Computed values

| Crystal | Space group | Case | Method | Result | experiment |
|---|---|---|---|---|---|
| Ba4Ge3S9Cl2 | #173 | - | DFT (r2SCAN) | E_g (r2SCAN, no SOC) 3.07 eV | band gap 2.91 eV (hexagonal) |
| Rb2PbPaSe4 | #10 | - | r2SCAN+rVV10 | E_coh 4.19 eV per atom; crystal density 5.94 g/cc; formation energy with SOC -1.359 eV per atom | - |
| Mg6Co16Si7 | #225 | - | DFT (r2SCAN) | net magnetization 0.00 μB/atom | - |
| Hf2TiFe2Pd2As4 | #6 | - | DFT (r2SCAN) | V_zz(Ti) -1.92 ×10²¹ V/m²; EFG asymmetry parameter η at the Ti site 0.06; Ti quadrupolar coupling magnitude 11.4 MHz; maximum titanium nuclear quadrupole resonance (NQR) frequency 2.45 MHz | - |
| Hf2PdZnGe2 | Pmc21 | - | DFT (r2SCAN) | imaginary part of the interband dielectric function at 3 eV 15; imaginary part of the interband dielectric function at 5 eV 12 | - |
| Y6CuAl2 | P42/mnm | - | DFT (r2SCAN) | hyperbolic bandwidth 0.00 eV; mean imaginary part of the interband dielectric function from 800 to 2500 nm 40 | - |
| ZrSiO4 | I41/amd | P on Si's site next to Y on Zr's site | PBE0 | (+/0) charge transition level above the VBM 0.42 eV; (0/2−) charge transition level above the VBM 6.25 eV | - |
| Bi12TiO20 | #197 | free holes | HSE06 + spin-orbit coupling | maximum PF/τ at room temperature 11 ×10¹⁰ W/(m K² s); maximum PF/τ at 600 K 24 ×10¹⁰ W/(m K² s); maximum PF/τ at 900 K 32 ×10¹⁰ W/(m K² s) | - |